Simulation summary

PBE gives monoclinic O6SSeSr2 (Pm, no. 6) a volume of the conventional unit cell of 154.3 Å³, a number of formula units Z of 1 and a volume per atom of 15.43 Å³.